Crystal, Space group, Method, Result
SrRu2S5, P-1, DFT-r2SCAN, conventional cell volume (32 atoms) 575.4 Å³; volume per atom 17.98 Å³
orthorhombic Y4CS2, #65, DFT-PBEsol, conventional cell volume 307.0 Å³; number of formula units Z 2
monoclinic ReN2, #14, DFT-r2SCAN, conventional cell volume (Z = 4) 107.4 Å³
orthorhombic Nb4Ni3Rh, #47, DFT-r2SCAN, conventional cell volume (8 atoms) 115.5 Å³; volume per atom 14.44 Å³
tetragonal SrCuMnGe2, #119, DFT (LDA), conventional cell volume 176.5 Å³; number of formula units Z 2
rhombohedral MgAlCH, #166, DFT-HSE06, "conventional cell volume (hexagonal axes, Z = 6) 250.8 Å³"
GaScO3, P3m1, DFT-PBEsol, conventional cell volume 54.94 Å³; number of formula units Z 1; volume per atom 10.99 Å³
trigonal PbCdS2, #156, DFT-r2SCAN, conventional cell volume (4 atoms) 119.8 Å³; volume per atom 29.95 Å³
PH4I, P4/nmm, rVV10, conventional cell volume 182.2 Å³; number of formula units Z 2; volume per atom 15.18 Å³
orthorhombic BeAlVO4, #62, DFT-r2SCAN, conventional cell volume (Z = 4) 242.8 Å³
BaAg2AlSe4, I-42m, PET-MAD-S 1.6 (machine-learned potential), conventional cell volume (Z = 2) 417.7 Å³
tetragonal HfZrN2, #123, PET-OMat-S (machine-learned potential), conventional cell volume 47.55 Å³; number of formula units Z 1
tetragonal LaMnSb2, #129, r2SCAN+rVV10, conventional cell volume 210.9 Å³; number of atoms in the cell 8
cubic CSe2, #205, PET-OMat-S+D3(BJ) (machine-learned potential), conventional cell volume (12 atoms) 356.2 Å³; volume per atom 29.68 Å³
Ge3Te2O12, P-6, DFT-HSE06, conventional cell volume (Z = 1) 325.2 Å³; volume per atom 19.13 Å³
cubic Sc2IrIn, #225, DFT-r2SCAN, conventional cell volume (Z = 4) 305.0 Å³; volume per atom 19.06 Å³
V4OF6, P4/mmm, r2SCAN+U, conventional cell volume 136.9 Å³; number of formula units Z 1
rhombohedral AlSi6As, #160, r2SCAN+rVV10, conventional cell volume (hexagonal axes) 503.0 Å³; number of atoms in the cell 24
tetragonal Y3NbRu4, #123, DFT-PBEsol, conventional cell volume (Z = 1) 143.9 Å³; volume per atom 17.99 Å³
trigonal InAlN2, #156, DFT-r2SCAN, conventional cell volume 103.5 Å³; number of atoms in the cell 8
TiNb, Pm-3m, DFT-PBEsol, conventional cell volume 33.47 Å³; number of atoms in the cell 2
Al6NP4As, P3m1, DFT-HSE06, conventional cell volume (12 atoms) 229.2 Å³
half-Heusler ScNiSb, F-43m, rSCAN, conventional cell volume (Z = 4) 223.8 Å³; volume per atom 18.65 Å³
ThMnNiGe2, I-4m2, DFT-r2SCAN, conventional cell volume 177.7 Å³; number of formula units Z 2; volume per atom 17.77 Å³
Ti2InAl, P4/mmm, r2SCAN+rVV10+SOC, conventional cell volume 69.26 Å³; number of formula units Z 1
hexagonal Nb4AuGaC2, #187, DFT-r2SCAN, conventional cell volume 117.8 Å³; number of formula units Z 1
monoclinic WMo2S5Te, #8, r2SCAN+D3(BJ), conventional cell volume (18 atoms) 348.6 Å³
cubic Ba2AlNbO6, #225, vdW-DF3-opt1, conventional cell volume 505.3 Å³; number of formula units Z 4
orthorhombic Ba10Ga4O, #23, r2SCAN+rVV10, conventional cell volume 1187 Å³; number of formula units Z 2
orthorhombic Mn5Ge, #65, DFT-r2SCAN, conventional cell volume 177.0 Å³; number of formula units Z 2
cubic LaCuSn, #216, PET-OMAD-S (machine-learned potential), conventional cell volume 294.4 Å³; number of atoms in the cell 12
trigonal InGaTeO6, #150, HSEsol, conventional cell volume (27 atoms) 294.8 Å³; volume per atom 10.92 Å³